DFT results

Compound, Space group, Case, Method, Remark, Result
SnGe4O9, C2, hole carriers, HSE06 with spin–orbit coupling, -, (S²σ/τ)_max at T = 300 K 17 ×10¹⁰ W/(m K² s); (S²σ/τ)_max at T = 600 K 24 ×10¹⁰ W/(m K² s); (S²σ/τ)_max at T = 900 K 25 ×10¹⁰ W/(m K² s)
ordered Hf0.25Ti0.75C, Pm-3m, -, DFT-r2SCAN, -, root-mean-square displacement of Hf along one axis at 298 K 0.042 Å; root-mean-square displacement of Ti along one axis at 298 K 0.052 Å; root-mean-square displacement of C along one axis at 298 K 0.058 Å
Al2VF9, P-3m1, -, r²SCAN+U, -, electron effective mass in the ab plane 17 m_0
MgPd5Au2, I4/mmm, -, DFT-r2SCAN, -, ε2^inter(3 eV) 11; ε2^inter(5 eV) 5.0
HfRu2PtIn2, P4/mmm, -, DFT-r2SCAN, -, net magnetization 0.00 μB per atom
ZnCrFeO4, Fd-3m, randomly substituted solid solution, r²SCAN+U, -, alloy mixing energy E_mix 4.2 meV atom⁻¹; symmetric Margules parameter W 0.059 eV per shared site; spin magnetisation per atom 0.00 μB per atom; theoretical density 5.33 g/cm^3; excess volume relative to Vegard's law 0.1 %
BeHg4STe4, Imm2, -, DFT-PBEsol, -, lowest optical phonon frequency at Γ (imaginary shown as negative) -152.5 cm⁻¹
BaFeO6I, P312, "Ba_i (q = 0), 27-atom cell", BLYP+U, not the ground state, total spin magnetic moment of the cell 13 μ_B; largest local spin magnetic moment μ_spin 4.309 μ_B
hexagonal Li2O2, P63/mmc, temperature: 300, "Boltzmann equation in PET-MAD, on a structure that the potential relaxed and DFT didn't", -, "MLIP-BTE ⟨κ_lat⟩ at 300 K 7.54 W m⁻¹ K⁻¹; largest principal value of the lattice thermal conductivity tensor at 300 K (machine learning interatomic potential, phonon BTE) 8.12 W m⁻¹ K⁻¹; lowest directional lattice thermal conductivity at 300 K from the Boltzmann transport equation with a machine-learning interatomic potential 6.38 W m⁻¹ K⁻¹; ratio of largest to smallest principal lattice thermal conductivity at 300 K from the phonon Boltzmann equation with a machine-learnt potential 1.27; average isotopically pure lattice thermal conductivity at 300 K (BTE, machine-learning potential) 7.64 W m⁻¹ K⁻¹; average phonon broadening relative to mode frequency at 300 K from the BTE with a machine-learning force field 3.78 %"
InGaAlVAs4, Pm, +0.8% uniaxial strain along [100], DFT (LDA), -, net magnetization 0.25 μB per atom
Cs3SrPu2Br9, P-3m1, -, DFT-HSE06, -, calculated electronic band gap 1.10 eV
HgZn2Se3, Imm2, -, DFT-HSE06, -, calculated direct gap Eg^dir 1.31 eV